Task: estimate the PBEsol result for Rh₂₁Ni₂Pt intermetallic (space group Immm).
Answer: cell volume V (Z = 2) 641.4 Å³ and volume per atom 13.36 Å³

Task: estimate the r²SCAN result for NiCr₂O₄ (nickel chromium oxide) (space group Imma).
Answer: unit cell volume (Z = 4) 284.8 Å³

Task: estimate the rev-vdW-DF2 result for 1T-PtS2 (space group P-3m1).
Answer: unit cell volume (3 atoms) 54.39 Å³ and volume per atom 18.13 Å³

Q: What does PBE+D3(BJ) give for InAl₅P₆ (indium aluminum phosphide) (space group P31m)?
A: The unit cell volume (Z = 1) is 252.0 Å³ and the volume per atom is 21.00 Å³.

Task: estimate the r²SCAN result for Ge₂ClF₃ (space group P2₁3).
Answer: cell volume 430.6 Å³ and number of atoms in the cell 24

Task: estimate the r²SCAN result for NiVGe (nickel vanadium germanide) (space group I4/mmm).
Answer: unit-cell volume (12 atoms) 158.3 Å³

Task: estimate the PET-OMAD-S (machine-learned potential) result for Sc₂CuGe₃ (scandium copper germanide) (space group P-6m2).
Answer: conventional cell volume 101.3 Å³ and number of formula units Z 1

Task: estimate the SevenNet-l3i5 (machine-learned potential) result for RhAl₃ intermetallic (space group Pm-3m).
Answer: unit cell volume (4 atoms) 58.05 Å³

Q: What does r²SCAN give for perovskite-type CdVO₃?
A: The unit cell volume is 212.7 Å³, the number of formula units Z is 4 and the volume per atom is 10.63 Å³.

Q: What does LDA give for simple cubic Bi (space group Pm-3m)?
A: The unit-cell volume is 32.81 Å³ and the number of atoms in the cell is 1.

Task: estimate the r²SCAN result for Ba₂CaLa₂Ce₃O₁₂ (space group Amm2).
Answer: unit cell volume 655.6 Å³ and number of formula units Z 2

Q: What does vdW-DF2 give for Sc₃AlN₄ (scandium aluminum nitride) (space group C2/m)?
A: The cell volume (16 atoms) is 180.1 Å³.

Task: estimate the r²SCAN result for InAl₂Sb₃ (indium aluminum antimonide) (space group Pmn2₁).
Answer: cell volume V (Z = 2) 375.6 Å³ and volume per atom 31.30 Å³

Q: What does PET-OMat-S+D3(BJ) (machine-learned potential) give for Ga₂TeS (space group P-6m2)?
A: The unit-cell volume (8 atoms) is 205.2 Å³ and the volume per atom is 25.66 Å³.

Q: What does r2SCAN+rVV10 give for CaBi₂ intermetallic (space group Cmcm)?
A: The unit-cell volume (Z = 4) is 366.6 Å³.

Q: What does HSE06+D3 give for BaSbI (space group P21/m)?
A: The cell volume is 213.3 Å³ and the number of formula units Z is 2.